{"compound": "TaCr3Cu2S8", "space_group": "Pm", "method": "DFT (r2SCAN)", "D(EF) with spin-orbit interaction [per eV per atom]": 0.18, "SOC-corrected cohesive energy [eV/atom]": 4.40}
{"compound": "Au4SnSb", "space_group": "F-43m", "method": "DFT (r2SCAN)", "D(EF) with spin-orbit interaction [per eV per atom]": 0.30}
{"compound": "Sn2RhLa4", "space_group": "P2_1/m", "method": "DFT (r2SCAN)", "D(EF) with spin-orbit interaction [per eV per atom]": 0.42}
{"compound": "W4Nb2Ta3", "space_group": "C2/m", "method": "DFT (r2SCAN)", "D(EF) with spin-orbit interaction [per eV per atom]": 0.75, "SOC-corrected cohesive energy [eV/atom]": 7.36}
{"compound": "AlPt2Sc2", "space_group": "Immm", "method": "DFT (r2SCAN)", "D(EF) with spin-orbit interaction [per eV per atom]": 0.52, "SOC-corrected cohesive energy [eV/atom]": 5.58}
{"compound": "Sc5RhPt2", "space_group": "Pbam", "method": "DFT (r2SCAN)", "D(EF) with spin-orbit interaction [per eV per atom]": 0.69, "SOC-corrected cohesive energy [eV/atom]": 5.43}
{"compound": "CrCuTeO6", "space_group": "P4_2nm", "method": "r2SCAN+U", "D(EF) with spin-orbit interaction [per eV per atom]": 0.22}
{"compound": "BiHf2As", "space_group": "P6_3/mmc", "method": "DFT (r2SCAN)", "D(EF) with spin-orbit interaction [per eV per atom]": 0.22}
{"compound": "AlCo3Hf2", "space_group": "P6_3/mmc", "method": "DFT (r2SCAN)", "D(EF) with spin-orbit interaction [per eV per atom]": 0.82, "SOC-corrected cohesive energy [eV/atom]": 5.29}
{"compound": "SrGaSn", "space_group": "P-6m2", "method": "DFT (r2SCAN)", "D(EF) with spin-orbit interaction [per eV per atom]": 0.37}
{"compound": "Mg3ZnBi", "space_group": "P21/m", "method": "DFT (r2SCAN)", "D(EF) with spin-orbit interaction [per eV per atom]": 0.27}
{"compound": "CuRhNbTa", "space_group": "Pmmm", "method": "DFT (r2SCAN)", "D(EF) with spin-orbit interaction [per eV per atom]": 0.71, "SOC-corrected cohesive energy [eV/atom]": 5.96}
{"compound": "GdRu4Sn6", "space_group": "I-42m", "method": "DFT (r2SCAN)", "D(EF) with spin-orbit interaction [per eV per atom]": 0.59}
{"compound": "SnCuDy", "space_group": "P6_3/mmc", "method": "DFT (r2SCAN)", "D(EF) with spin-orbit interaction [per eV per atom]": 0.28}
{"compound": "Y6AgAu5", "space_group": "Cmmm", "method": "DFT (r2SCAN)", "D(EF) with spin-orbit interaction [per eV per atom]": 0.53}
{"compound": "La3Pt2Ga3", "space_group": "Cmcm", "method": "DFT (r2SCAN)", "D(EF) with spin-orbit interaction [per eV per atom]": 0.70}
{"compound": "LaMgSn", "space_group": "P63/mmc", "method": "DFT (r2SCAN)", "D(EF) with spin-orbit interaction [per eV per atom]": 0.22}
{"compound": "Pt2Fe", "space_group": "I4/mmm", "method": "DFT (r2SCAN)", "D(EF) with spin-orbit interaction [per eV per atom]": 0.60, "SOC-corrected cohesive energy [eV/atom]": 5.25}
{"compound": "PtFe4Hf", "space_group": "F-43m", "method": "DFT (r2SCAN)", "D(EF) with spin-orbit interaction [per eV per atom]": 0.90, "SOC-corrected cohesive energy [eV/atom]": 5.23}
{"compound": "MgAu7", "space_group": "Fm-3m", "method": "DFT (r2SCAN)", "D(EF) with spin-orbit interaction [per eV per atom]": 0.33}
{"compound": "BiPdRhSc", "space_group": "F-43m", "method": "DFT (r2SCAN)", "D(EF) with spin-orbit interaction [per eV per atom]": 0.59}
{"compound": "PtMn2Ti", "space_group": "P4/mmm", "method": "DFT (r2SCAN)", "D(EF) with spin-orbit interaction [per eV per atom]": 0.51, "SOC-corrected cohesive energy [eV/atom]": 4.62}
{"compound": "PtNiY2", "space_group": "Pmc2_1", "method": "DFT (r2SCAN)", "D(EF) with spin-orbit interaction [per eV per atom]": 0.64, "SOC-corrected cohesive energy [eV/atom]": 5.33}
{"compound": "PdAuZn6", "space_group": "C2/m", "method": "DFT (r2SCAN)", "D(EF) with spin-orbit interaction [per eV per atom]": 0.23}
{"compound": "GaAuY", "space_group": "C2/m", "method": "DFT (r2SCAN)", "D(EF) with spin-orbit interaction [per eV per atom]": 0.34}
{"compound": "Os2Ho", "space_group": "P6_3/mmc", "method": "DFT (r2SCAN)", "D(EF) with spin-orbit interaction [per eV per atom]": 0.96}
{"compound": "OsGdB2", "space_group": "Pnma", "method": "DFT (r2SCAN)", "D(EF) with spin-orbit interaction [per eV per atom]": 0.34}
{"compound": "Ir6Cr5W", "space_group": "P2/m", "method": "DFT (r2SCAN)", "D(EF) with spin-orbit interaction [per eV per atom]": 0.79, "SOC-corrected cohesive energy [eV/atom]": 5.54}
{"compound": "Np2SrLiO8", "space_group": "C2/m", "method": "DFT (r2SCAN)", "D(EF) with spin-orbit interaction [per eV per atom]": 0.58}
{"compound": "AuSrSi2", "space_group": "P2_1/m", "method": "DFT (r2SCAN)", "D(EF) with spin-orbit interaction [per eV per atom]": 0.24}
{"compound": "Pt3IrB2", "space_group": "C2/m", "method": "DFT (r2SCAN)", "D(EF) with spin-orbit interaction [per eV per atom]": 0.35, "SOC-corrected cohesive energy [eV/atom]": 5.91}
{"compound": "SnAg3Cl8", "space_group": "C222", "method": "r2SCAN+rVV10", "D(EF) with spin-orbit interaction [per eV per atom]": 0.42}